C₂₄H₃₄N₄NiS₄ (#2); r2SCAN+rVV10; cell volume 646.6 Å³; number of formula units Z 1
LiTaCoGa intermetallic (#216); DFT-r2SCAN; cell volume 202.3 Å³; number of formula units Z 4
hcp Cd; MS2; cell volume (2 atoms) 41.82 Å³
HfAgZn2 (Fm-3m); WC; cell volume (Z = 4) 257.4 Å³
Cs₂MgSn intermetallic (#63); DFT-HSE06; cell volume 773.9 Å³; number of atoms in the cell 16; volume per atom 48.37 Å³
ZnAl2Te4 (I-4); DFT (LDA); cell volume 404.4 Å³; number of formula units Z 2
Th₄GeTeSe₂ (#123); r2SCAN+rVV10; cell volume (Z = 1) 223.2 Å³
Ba₂SiTe₄ (#11); DFT-r2SCAN; cell volume (Z = 2) 535.1 Å³
Cs3RbAu2H6 (P-3m1); r2SCAN+rVV10; cell volume 291.4 Å³; number of formula units Z 1; volume per atom 24.28 Å³
titanium vanadium oxide TiVO₄ (#20); DFT-HSE06; cell volume (Z = 4) 267.1 Å³
Be₅Pt intermetallic (#216); DFT-PBEsol; cell volume (24 atoms) 209.6 Å³
lead tin oxide Pb₃SnO (#221); HISS; cell volume 126.3 Å³; number of formula units Z 1
BiSb₃S₄Te₂ (#8); HSE06+D3(BJ); cell volume (Z = 2) 515.0 Å³
K2LaRuO6 (Fm-3m); PET-OMAD-S (machine-learned potential); cell volume 614.1 Å³; number of formula units Z 4
InCu₃ intermetallic (#187); DFT-r2SCAN; cell volume (Z = 1) 58.07 Å³
Bi₂Ge₃O₉ (#176); revPBE+D3; cell volume (28 atoms) 426.2 Å³
SnZn₃Se₃Te (#156); PET-OMat-S (machine-learned potential); cell volume 222.4 Å³; number of atoms in the cell 8; volume per atom 27.80 Å³
MnGa intermetallic (#63); DFT-HSE06; cell volume (Z = 4) 128.8 Å³; volume per atom 16.10 Å³
ZrVAg intermetallic (#129); PET-OMAD-S (machine-learned potential); cell volume 102.9 Å³; number of formula units Z 2; volume per atom 17.15 Å³
SnSiC2 (R3m); RPBE+D3; cell volume (hexagonal axes) 159.8 Å³; number of formula units Z 3; volume per atom 13.32 Å³
SiZr3O8 (P-4m2); MACE-MPA-0 (machine-learned potential); cell volume (Z = 1) 135.0 Å³
cesium gallium oxide CsGaO₂ (#227); DFT (LDA); cell volume 582.0 Å³; number of atoms in the cell 32; volume per atom 18.19 Å³
yttrium carbide Y₃C₂ (#166); DFT-r2SCAN; cell volume (hexagonal axes, 15 atoms) 322.0 Å³; volume per atom 21.47 Å³
molybdenum manganese phosphide MoMnP (#62); DFT-r2SCAN; cell volume 152.5 Å³; number of formula units Z 4